* In4PN2Sb in #6: r²SCAN cell volume V 173.4 Å³, number of atoms in the cell 8
* Zn3Au in #25: SCAN+rVV10 cell volume V 57.71 Å³, number of atoms in the cell 4
* Sr3P4 in #43: PET-OMat-S (machine-learned potential) unit cell volume 1476 Å³, number of atoms in the cell 56, volume per atom 26.36 Å³
* Ti2Sc2O7 in #12: rigid-ion Morse (force field) unit-cell volume 290.7 Å³, number of atoms in the cell 22, volume per atom 13.21 Å³
* AuRbO2 in #63: GGA-PBEsol conventional cell volume 344.7 Å³, number of formula units Z 4
* Sn2MnO6 in #136: r²SCAN volume of the conventional unit cell (18 atoms) 200.0 Å³
* WV3C4 in #123: r²SCAN unit cell volume (8 atoms) 74.79 Å³, volume per atom 9.348 Å³
* Na5AgAs2 in R-3m: HSE cell volume (hexagonal axes) 571.2 Å³, number of atoms in the cell 24